crystal & space group & theory & theoretical E$_{g}$^dir [eV] & mass per unit volume [g cm⁻³] & formation energy ΔE$_{cp}$ relative to the most competing phases [meV atom⁻¹] \\
\hline
NaMoO3F & Pc & DFT-HSE06 & 4.53 & 3.85 & 64 \\